First-principles data

BaLaO [P4/nmm, tetragonal]
functional: r2SCAN+D3(BJ)-ATM
unit cell volume (6 atoms): 238.3 Å³
volume per atom: 39.71 Å³

ZrPt₂Ge₃ [Pm, monoclinic]
functional: HSE03
unit-cell volume (Z = 1): 114.6 Å³
volume per atom: 19.11 Å³

Zr₉Fe₂P₄ [P4/mbm, tetragonal]
functional: PBE
unit cell volume (Z = 2): 534.9 Å³

La₂SiP [Cmcm, orthorhombic]
functional: r2SCAN+rVV10
unit-cell volume: 433.4 Å³
number of atoms in the cell: 16

L12 ScAl₃
functional: r2SCAN
cell volume V (4 atoms): 68.32 Å³
volume per atom: 17.08 Å³

Ba₂ZnAlGe₂ [P-6m2, hexagonal]
functional: PBE
cell volume V (Z = 1): 170.7 Å³

ordered W₀.₅Mo₀.₅Te₂ [P-6m2, hexagonal]
functional: HSE06+D3
unit cell volume: 137.8 Å³
number of atoms in the cell: 6

Cs₂NaScH₆ [Fm-3m, cubic]
functional: MS-PBEl
unit cell volume (40 atoms): 774.2 Å³